DFT results

Rb3Na2Cl3F2 (I4/mmm) by HSE06 -> calculated bandgap 6.24 eV
tetragonal lanthanum rhodium palladium phosphide LaRhPdP2 (#129) by HSE06 -> calculated bandgap 0.00 eV
monoclinic HfTeS4 (#12) by HSE06 -> calculated bandgap 1.42 eV
triclinic C8H6N2O2Se4 (#2) by rVV10 -> calculated bandgap 0.50 eV